DFT results

Calculations on RbPbMoO5 (C2/c) with r²SCAN yield a states at the Fermi level of 0.063 per eV per atom.
With r²SCAN, we obtain for Y4Mg3Pt2 (P2/m) a states at the Fermi level of 0.69 per eV per atom.
With r²SCAN, we obtain for Ca2FeSi2 (C2/m) a states at the Fermi level of 0.24 per eV per atom.
Calculations on Sc6PN2S3 (C2/m) with r²SCAN yield a states at the Fermi level of 0.28 per eV per atom.
With r2SCAN+rVV10, we obtain for BaZnInBi2 (C2/m) a states at the Fermi level of 0.26 per eV per atom.
With r²SCAN, we obtain for V2Mn (I4/mmm) a states at the Fermi level of 0.49 per eV per atom.
Calculations on Y4AsSe3 (Cmmm) with r²SCAN yield a states at the Fermi level of 0.42 per eV per atom.
Calculations on ScTeS (Cmcm) with r2SCAN+rVV10 yield a states at the Fermi level of 0.26 per eV per atom.
Calculations on K2AgU3Se8 (Cm) with r2SCAN+rVV10 yield a states at the Fermi level of 0.11 per eV per atom.
With r2SCAN+rVV10, we obtain for SrAu2Bi3 (C2/m) a states at the Fermi level of 0.57 per eV per atom.
Calculations on RuSn6Bi2 (P-62m) with r2SCAN+rVV10 yield a states at the Fermi level of 0.48 per eV per atom.
With r²SCAN, we obtain for ScZr2TiO (P4/mmm) a states at the Fermi level of 0.60 per eV per atom.
Calculations on Pd5TlAs (P4/mmm) with r²SCAN yield a states at the Fermi level of 0.15 per eV per atom.
With r²SCAN, we obtain for Rh2Zn5 (R-3m) a states at the Fermi level of 0.20 per eV per atom.
Calculations on ScAgAuZn (F-43m) with r²SCAN yield a states at the Fermi level of 0.51 per eV per atom.
With r²SCAN, we obtain for V5Ru6Ir (Immm) a states at the Fermi level of 0.75 per eV per atom.
With r²SCAN, we obtain for Cu4AuAl (C2/m) a states at the Fermi level of 0.29 per eV per atom.
Calculations on La4TiN5 (I4) with r²SCAN yield a states at the Fermi level of 0.22 per eV per atom.
With r²SCAN, we obtain for Zr3FeAl3Sn2 (P-62m) a states at the Fermi level of 0.44 per eV per atom.
With r²SCAN, we obtain for Y2Ir3Ge5 (Ibam) a states at the Fermi level of 0.34 per eV per atom.
Calculations on Hf5ZrRu4 (P4/mmm) with r²SCAN yield a states at the Fermi level of 0.38 per eV per atom.
With r²SCAN, we obtain for YNiSn2 (Cmcm) a states at the Fermi level of 0.41 per eV per atom.
Calculations on Mg2CuZn (Cmcm) with r²SCAN yield a states at the Fermi level of 0.23 per eV per atom.
With r²SCAN, we obtain for Co2SbAs (Pmmn) a states at the Fermi level of 0.50 per eV per atom.